DFT results

With r2SCAN+rVV10 with HSE06 band edges, we obtain for C_Sb in Ga7AlSb8 (space group F-43m) (site 16e at 0.37 0.37 0.37) a (0/−1) CTL above the VBM of 0.02 eV and a (0/−1) CTL below the CBM of 0.91 eV.
With r2SCAN with HSE06 band edges, we obtain for interstitial Sr in SrSeO4 (space group P21/c) (remark: further charges may be stable) a (+2/0) CTL above the VBM of 3.33 eV and a (+2/0) CTL below the CBM of 2.63 eV.
With PBE0, we obtain for Sc on Hf's site in HfZrO4 (space group Pc) (an ordered alloy) a (0/−1) CTL above the VBM of 1.10 eV.
With r2SCAN with HSE06 band edges, we obtain for Nb_Zr in baddeleyite (ZrO2) a (0/−1) CTL above the VBM of 4.29 eV.
Calculations on C_As in chalcopyrite MgSnAs2 with r2SCAN+rVV10 with HSE06 band edges yield a (0/−1) CTL above the VBM of 0.03 eV and a (0/−1) CTL below the CBM of 1.27 eV.
Calculations on Se on Sb's site in half-Heusler ScNiSb (space group F-43m) with HSE06 (remark: further charges may be stable) yield a (+1/0) CTL above the VBM of 0.37 eV and a (+1/0) CTL below the CBM of 0.03 eV.
Calculations on Si_Ga in CuGa2AsTe2 (space group I-4m2) with DD-RSH-CAM yield a (+1/0) CTL above the VBM of 1.14 eV and a (+1/0) CTL below the CBM of 0.04 eV.
With HSE06, we obtain for Sn on In's site in ZnInAlO4 (space group Cmcm) a (+1/0) CTL above the VBM of 3.30 eV and a (+1/0) CTL below the CBM of 0.03 eV.
Calculations on Vac_O in SrC2O2N2 (space group R3c) (site 18b at 0.17 0.42 0.54) with DD-RSH-CAM (remark: further charges may be stable) yield a (+2/+1) CTL above the VBM of 1.24 eV, a (+2/+1) CTL below the CBM of 6.04 eV, a (+1/0) CTL above the VBM of 3.17 eV, a (+1/0) CTL below the CBM of 4.11 eV, a (0/−2) CTL above the VBM of 6.25 eV and a (0/−2) CTL below the CBM of 1.04 eV.
Calculations on Vac_Se in Ge3Te2Se (space group P-3m1) with HSE06 (remark: further charges may be stable) yield a (+2/0) CTL above the VBM of 0.22 eV and a (+2/0) CTL below the CBM of 0.21 eV.
With r2SCAN, we obtain for the F_O-Vac_Si associate in Si2N2O (space group Cmc21) (remark: the host may rearrange around F_O–v_Si(+1); the host may rearrange around F_O–v_Si(0)) a (+1/0) CTL above the VBM of 1.81 eV.
Calculations on In on P's site in Sr3In2P4 (space group Pnnm) (site 4g at 0.25 0.83 0) with DD-RSH-CAM yield a (+4/+3) CTL above the VBM of 0.11 eV, a (+4/+3) CTL below the CBM of 1.33 eV, a (+1/0) CTL above the VBM of 0.49 eV, a (+1/0) CTL below the CBM of 0.94 eV, a (0/−1) CTL above the VBM of 0.81 eV and a (0/−1) CTL below the CBM of 0.62 eV.
Calculations on Dy_i in Dy2ZnS4 (space group Pnma) with HSE06 (remark: 4f levels left out) yield a (+3/+2) CTL above the VBM of 2.14 eV, a (+3/+2) CTL below the CBM of 1.18 eV, a (+2/+1) CTL above the VBM of 2.60 eV and a (+2/+1) CTL below the CBM of 0.72 eV.
With HSE06, we obtain for Li on Sr's site in Sr2ZnSbP (space group P21/m) (site 2e at 0.19 0.25 0.4) a (0/−1) CTL above the VBM of 0.01 eV and a (0/−1) CTL below the CBM of 0.98 eV.
With HSE06, we obtain for C on O's site next to Nb on Hf's site in monoclinic HfO2 (space group P21/c) (remark: C_O–Nb_Hf(+7) may not be converged; C_O–Nb_Hf(+5) may not be converged) a (+7/+5) CTL above the VBM of 1.88 eV and a (+7/+5) CTL below the CBM of 3.81 eV.
Calculations on H_i in BaSb2Se4 (space group P21/c) with HSE06 yield a (+1/−1) CTL above the VBM of 1.05 eV and a (+1/−1) CTL below the CBM of 0.59 eV.